At the r2SCAN meta-GGA level, Cu2RhSe4 (No. 10) shows a mean interband ε2 from 800 to 2500 nm of 14.
At the r²SCAN+rVV10 level, VAsTe4 (No. 12) shows a states at Fermi level with spin-orbit coupling of 0.27 per eV per atom.
At the r2SCAN meta-GGA level, La2Rh5C3 (No. 127) shows a unscreened plasma energy of free electrons of 2.28 eV, a least unscreened plasma energy over polarisations of 2.17 eV, a lowest plasmon of 10.82 eV, a sunlight absorbed by an opaque piece of 47 %, a daylight through a 10 nm film of 27 % and a width of hyperbolic range of 0.00 eV.
According to DFT (PBEsol), a neutral Zn vacancy (9-fold site) in Ca3Au2Zn9 (C2/m) (28-atom cell, from the pure elements) has a defect formation energy of 0.83 eV.
At the r²SCAN + spin-orbit coupling level, TiV4Mn (No. 12) shows an orbital moments (spins along b, Ti) of -0.005 μB.
At the DFT (PBEsol) level, Cs2SeI4 (No. 139) shows an elastic constant C33 of 13.72 GPa, an elastic constant C44 of 5.59 GPa, a Poisson's ratio (Hill average) of 0.251, a longitudinal speed of sound in a polycrystal of 1.847 km/s, a transverse speed of sound in a polycrystal of 1.066 km/s and an elastic Debye temperature of 95.89 K.
According to r²SCAN+rVV10, GeTe (Cmcm) has a calculated band gap of 0.21 eV. Measurements on GeTe (amorphous) find an optical gap of 0.7 eV (298 K, Tauc extrapolation, optical absorption).
According to r²SCAN+U shifted to the HSE06 gap, CaSc2VO6 (No. 1) has a refractive index at 589 nm (at 49° from c) of 2.05, a refractive index at 589 nm (at 17° from b) of 2.07 and a refractive index at 589 nm (at 25° from a) of 2.16.
At the HSE06 hybrid DFT level, a random alloy of Ti0.95Hf0.05O2 (Pbca) shows a calculated band gap with spin-orbit coupling of 3.91 eV and a calculated gap bowing of 1.33 eV.
According to r2SCAN meta-GGA, VMn2Ga5 (No. 139) has an electrons per atom (filled shells, Ga 4p) of 2.3 and a band centre from the Fermi level (filled shells, Ga 4p) of -4.27 eV.
At the HSE06 hybrid DFT level, Ba3Ca2Nb4O15 (No. 156) (remark: doubtful: the result may have an error that comes from the set-up or the analysis) shows a mean distance from the Ca site to its first shell of neighbours of 2.711 Å.
According to HSE06 hybrid DFT, BaMgH4 (No. 63) has a calculated band gap of 3.28 eV.
At the PBEsol on HSE06 bands + spin-orbit coupling level, B3N2P (No. 119) shows a hole mobility at 300 K (in the basal plane) of 214.2 cm²/(V s), a hole mobility at 300 K (along c) of 86.75 cm²/(V s), a hole mobility at 300 K (along the stress) of 214.2 cm²/(V s) and a hole mobility at 300 K (across the stress, on average) of 150.5 cm²/(V s).
At the r²SCAN+rVV10 level, Ba4Bi2As (No. 12) shows an energy of formation of -1.17 eV/atom.
According to r2SCAN meta-GGA, MoRh2Zn (P4/mmm) has a plasma energy of 6.5 eV, a root mean square Fermi speed of 0.63 ×10⁶ m/s, a coupling weighted logarithmic mean phonon energy of 17 meV, a coupling weighted root mean square phonon energy of 19 meV, a lambda times mean square phonon energy of 180 meV² and a phonon energy below which half of lambda lies of 17 meV.
At the r²SCAN shifted to the HSE06 gap level, InF3 (No. 63) shows a refractive index at long wavelengths of 1.40, an electronic permittivity of 1.95, a refractive index at 589 nm of 1.40, a birefringence at long wavelengths of 0.000, a birefringence at 589 nm of 0.001 and a Abbe number of 72. As measured, InF3 (R-3c) has a refractive index of 1.453 (at 589 nm, only one index listed).
According to PBEsol+DMFT, NbAu4 (No. 166) has a largest lasting moment of a d shell in the paramagnet of 0.145 μB, a largest instantaneous moment of a d shell of 1.762 μB and a mass enhancement of the quasiparticles of 1.074.
According to DFT (PBEsol), Ir4CuPd3 (No. 42) has a volume of 14.0 Å³/atom.
According to r²SCAN+rVV10 shifted to the HSE06 gap, Mg3CdBr8 (R-3m) has an onset of direct absorption at 1 per μm of 4.73 eV, a calculated onset above band gap of 0.26 eV, an onset of direct absorption at 10 per μm of 5.97 eV, a direct absorption at 589 nm of 0.00 per μm and an efficiency of an ideal solar cell 0.5 μm thick by direct absorption of 0.0 %.
According to r2SCAN meta-GGA, LaYO2Se (P21/m) has a highest polar longitudinal frequency of 558 cm-1.
According to r2SCAN meta-GGA, ZnTiAs2O6 (No. 8) has an electrons per atom (filled shells, As 4p) of 1.6, a band centre from the valence band top (filled shells, As 4p) of -3.40 eV, an electrons per atom (filled shells, O 2p) of 5.0 and a band centre from the valence band top (filled shells, O 2p) of -2.78 eV.
According to PET-OMat-S+D3(BJ) (machine-learned potential), C5N4 (No. 161) (+2% biaxial strain in the (11-20) plane) has a volume of 15.1 Å³/atom.
At the PET-OMat-S (machine-learned potential) level, Na2Li2TiS2O2 (No. 12) (at 16 GPa) shows a volume of 11.6 Å³/atom.
At the r2SCAN meta-GGA level, the 193Ir Mössbauer parameters of Nb3Fe8Ir (No. 156) shows an isomer shift against Ir metal (Ir) of 0.43 mm/s.